First-principles data

Q: What does MACE-MPA-0 (machine-learned potential) give for orthorhombic ZrSi (Cmmm, No. 65)?
A: The unit-cell volume (4 atoms) is 72.85 Å³.

Task: estimate the PBE+D3 result for monoclinic AgSe2O5 (C2/c, No. 15).
Answer: unit-cell volume 557.1 Å³ and number of atoms in the cell 32

Task: estimate the r²SCAN+D3(BJ) result for monoclinic ScSbO4 (P21/c, No. 14).
Answer: unit-cell volume 140.7 Å³, number of formula units Z 2 and volume per atom 11.73 Å³

Task: estimate the r²SCAN+U result for monoclinic KCoMnF7 (C2/c, No. 15).
Answer: unit-cell volume (Z = 4) 585.6 Å³